DFT results

- NbPd₆In (112) (space group P4/mmm), slab: large: the study of adsorption in BEEF-vdW (on RPBE's structures) BEEF-vdW ensemble spread of the O* binding energy 0.18 eV